Calculations on RuHBrCl6 in C2 with r²SCAN+rVV10 yield an avg. Bader charge (Ru) of 1.39 e, an avg. Bader charge (H) of 0.42 e, an avg. Bader charge (Br) of 0.20 e and an avg. Bader charge (Cl) of -0.34 e.
Calculations on interstitial H in Al2CS in P-4m2 with r²SCAN with HSE06 band edges yield a transition level ε(+/0) measured from the VBM of 1.15 eV and a transition level ε(+/0) measured down from the CBM of 0.04 eV.
Calculations on L12 Fe3Pt in Pm-3m with PBEsol+DMFT yield a highest long-lived on-site d-electron moment in the paramagnetic (PM) phase of 2.264 μB and a max. d-shell μ_inst of 2.638 μB.
Calculations on c-Hf3N4 with HSE06 + SOC yield an intrinsic Seebeck coefficient at 900 K of -376 μV K⁻¹.
With r²SCAN+U, we obtain for Na2Ce2Br7 in No. 44 a Vzz(Na) of 0.80 ×10²¹ V/m², an EFG asymmetry parameter η at the Na site of 0.45, a magnitude of e²qQ/h at the Na site of 2.01 MHz and a highest zero-field quadrupole resonance frequency of the Na nuclei of 1.04 MHz.
Calculations on Al on Mg's site in MgSc2S4 in Fd-3m with HSE06 yield a transition level ε(+/0) measured from the VBM of 2.59 eV and a transition level ε(+/0) measured down from the CBM of 0.04 eV.
With PET-MAD-S 1.6 (machine-learned potential), we obtain for AgCu3Au3In in P3m1 (2 + 2 superlattice) a formation energy per atom of 0.01 eV atom⁻¹.
With PBEsol+DMFT, we obtain for SrV3O8 in No. 12 a highest long-lived on-site d-electron moment in the paramagnetic (PM) phase of 0.940 μB and a max. d-shell μ_inst of 1.530 μB.
With HSE06+BSE, we obtain for Cs2ZrCl6 in No. 164 a binding energy E_bind of the lowest momentum-direct exciton of 2.016 eV, an energy of the first bright exciton of 3.588 eV and a n(589 nm) with excitonic effects of 1.887.
With r2SCAN, we obtain for Mn4Os2Zn2C(112) in No. 123 a surface energy σ of 2.02 J m-2.
Calculations on NaAgSnCl6 in P-31c with r²SCAN+rVV10 yield a Vzz(Na) of 0.25 ×10²¹ V/m², an EFG asymmetry parameter η at the Na site of 0.00, a magnitude of e²qQ/h at the Na site of 0.623 MHz, a highest zero-field quadrupole resonance frequency of the Na nuclei of 0.311 MHz, a Vzz(Ag) of -0.51 ×10²¹ V/m² and an EFG asymmetry parameter η at the Ag site of 0.00.
Calculations on C3H5ClCu2N4S in C2/c with r²SCAN+rVV10 yield a n(H 1s) per atom summed over filled states of 0.7, an occupied H 1s band center relative to the valence band maximum of -6.07 eV, a n(S 3p) per atom summed over filled states of 3.9, an occupied S 3p band center relative to the valence band maximum of -4.86 eV, a n(Cl 3p) per atom summed over filled states of 5.6 and an occupied Cl 3p band center relative to the valence band maximum of -4.00 eV.
Calculations on BaAuTiTaO6 in No. 216 with HSE06 yield a total magnetic moment per atom of 0.00 μ_B/atom.
With r2SCAN, we obtain for Cu on the Sc site (CuSc) (site 2 of 3) in B-type Sc2O3 in No. 12 (1 in 12) a substitution energy E_sub of 8.59 eV.
Calculations on Y2IrPt3Al4 in P-4m2 with r2SCAN yield an interband part of Im ε(ω) at a photon energy of 3 eV of 8.1 and an interband part of Im ε(ω) at a photon energy of 5 eV of 7.5.
Calculations on Mg3Rh2AgIn3 in No. 189 with r2SCAN yield a Vzz(Ag) of 6.58 ×10²¹ V/m², an EFG asymmetry parameter η at the Ag site of 0.00, a Vzz(In) of -6.61 ×10²¹ V/m², an EFG asymmetry parameter η at the In site of 0.62, a magnitude of e²qQ/h at the In site of 123 MHz and a highest zero-field quadrupole resonance frequency of the In nuclei of 19.9 MHz.
With r2SCAN, we obtain for In substituting for Al (next to 6 Al, 3 Co, 2 Ni and 3 Rh) in RhCoNiAl3 in P3m1 (5.56% In) (remark: doubtful) a total spin moment per cell of 8.563 μB.
Calculations on the complex formed by an interstitial H atom and a substitutional In impurity (H_i–In_Si) in Si with HSE06 yield an Eb (Fermi level at the valence band maximum, positive means attraction) of 0.85 eV, an Eb (Fermi level in the middle of the gap, positive means attraction) of 0.98 eV, an Eb (Fermi level at the conduction band minimum, positive means attraction) of 0.28 eV and an Eb (neutral pair from neutral constituents, positive means attraction) of 1.79 eV.
Calculations on Cr on the As site (CrAs) in AuAsO4 in No. 15 with HSE06 yield a transition level ε(+/0) measured from the VBM of 0.99 eV, a transition level ε(+/0) measured down from the CBM of 2.73 eV and a transition level ε(0/-) measured from the VBM of 3.53 eV.
Calculations on Ti6VGa5 in No. 10 with r2SCAN yield an average volume of titanium atoms by Bader partitioning of 12.1 Å³, an average volume of vanadium atoms by Bader partitioning of 15.6 Å³ and an average volume of gallium atoms by Bader partitioning of 19.8 Å³.
Calculations on C11b Cr2Al in I4/mmm (+1.6% biaxial strain in the (110) plane, other dimensions held) with HISS yield a lowest zone-centre optic mode frequency (negative when imaginary) of 254.5 cm-1.
With r²SCAN + SOC, we obtain for holes in the valence band of BaAg2GeS4 in No. 121 a Seebeck coefficient α for a doping density of 1e+18/cm³ at 600 K of 519 μV K⁻¹, a Seebeck coefficient α for a doping density of 1e+19/cm³ at 600 K of 323 μV K⁻¹, a Seebeck coefficient α for a doping density of 1e+20/cm³ at 600 K of 147 μV K⁻¹ and a Seebeck coefficient α for a doping density of 1e+21/cm³ at 600 K of 74 μV K⁻¹.
Calculations on 1T-PtS2 with r²SCAN+rVV10 yield a n(Pt 5d) per atom summed over filled states of 8.2, an occupied Pt 5d band center relative to the valence band maximum of -4.35 eV, a n(S 3p) per atom summed over filled states of 4.4 and an occupied S 3p band center relative to the valence band maximum of -3.78 eV.
Calculations on SrHfO3(010) (Pnma) on a Sr2In2O5(100) (Ima2) substrate with r²SCAN+rVV10 yield a smallest cross-interface atomic separation of 2.05 angstrom and an interface dipole potential of -1.12 eV.